Calculated properties

cubic LiAg2Bi (Fm-3m, no. 225) | SevenNet-l3i5 (machine-learned potential) | unit-cell volume 333.6 Å³ | number of formula units Z 4
InGa2AlP4 (Pmm2) | PET-MAD-S 1.6 (machine-learned potential) | unit cell volume 172.7 Å³ | number of formula units Z 1
Ge | LDA | conventional cell volume (8 atoms) 181.1 Å³
monoclinic YInSe3 (Cm, no. 8) | r²SCAN+D3(BJ) | volume of the conventional unit cell 287.5 Å³ | number of atoms in the cell 10
zinc-blende CdSe | PBEsol | cell volume V 225.2 Å³ | number of atoms in the cell 8
Mn7ZnN2 (P4/mmm) | r2SCAN | cell volume 121.4 Å³ | number of atoms in the cell 10
tetragonal ZrTiCu2Si4 (P4mm, no. 99) | r2SCAN | unit cell volume 116.2 Å³ | number of atoms in the cell 8
L12 TiAl3 | rSCAN | unit cell volume 61.90 Å³ | number of formula units Z 1 | volume per atom 15.48 Å³
AgAuAl2O4 (P-6m2) | LDA | unit-cell volume 86.24 Å³ | number of formula units Z 1
MgTi2O5 (Pmmn) | BLYP | conventional cell volume 208.1 Å³ | number of atoms in the cell 16 | volume per atom 13.01 Å³
tetragonal PdAu6In (I4/mmm, no. 139) | r2SCAN | unit cell volume (Z = 2) 280.2 Å³
rock-salt YSe | SOGGA | volume of the unit cell 182.3 Å³ | number of formula units Z 4